Simulation summary

Formula, Space group, Case, Functional, Remark, Formation energy [eV/atom], experiment
Mg2BaSe3, "Immm, orthorhombic", -, r2SCAN+rVV10, -, -1.75, -
ordered In0.2Ga0.8P0.6As0.4, "R3m, rhombohedral", -, r2SCAN, -, -0.45, -
AuFe2Sc6, "Immm, orthorhombic", -, r2SCAN, -, -0.21, -
BiPd6Pb, "P4/mmm, tetragonal", -, r2SCAN, -, -0.28, -
Rb2MnF5, P4/mmm, -, PBEsol, -, -2.69, -
Ga2SiSe, Pna21, -, HSE06, -, -0.29, -
Ag2SnSeS2, Cmc21, -, r2SCAN, -, -0.31, -
Ca8Pd2Bi, C2/m, -, r2SCAN, -, -0.47, -
SnCu2Se2S, "Cc, monoclinic", -, HSE06, -, -0.41, -
USb2, P4/nmm, -, OFR2, not the ground state; doubtful: it includes the strain energy of another functional's geometry, -0.32, formation enthalpy -0.6 eV/atom (298.15 K)
Bi3Mg5Ca, "C2/c, monoclinic", -, r2SCAN, -, -0.43, -
Cd5V4O12, "C2/c, monoclinic", -, r2SCAN, -, -1.95, -
PtCo4Ge4, "I4/mmm, tetragonal", -, MACE-MPA-0 (machine-learned potential), -, 0.07, -
Rb2Fr3IO6, "C2/m, monoclinic", -, r2SCAN, -, -1.23, -
HgSn2SeTe2, "Imm2, orthorhombic", -, PET-MAD-S 1.6 (machine-learned potential), -, -0.24, -
Bi4Al4Sc, "Pm, monoclinic", no spin, r2SCAN+rVV10, -, -0.17, -
Ta2AlLaO8, "I-4, tetragonal", -, mBEEF, doubtful: it includes the strain energy of another functional's geometry, -3.14, -
TlCs2Cl3, "Immm, orthorhombic", -, HSE06, -, -1.75, -
KIBr, "C2/m, monoclinic", -, BLYP, doubtful, -1.24, -
Nb3ZrC2N2, "Pmmm, orthorhombic", -, TM, doubtful: it includes the strain energy of another functional's geometry, -1.07, -
ordered SrS0.25Se0.75, "Cmmm, orthorhombic", -, PBEsol, -, -2.09, -
MnOs3Al2, P-3m1, -, r2SCAN, -, -0.37, -
Ni6MgAs4, "P-6m2, hexagonal", -, r2SCAN, -, -0.31, -
ordered MgTe0.5S0.5, "Cm, monoclinic", -, PBEsol, -, -1.09, -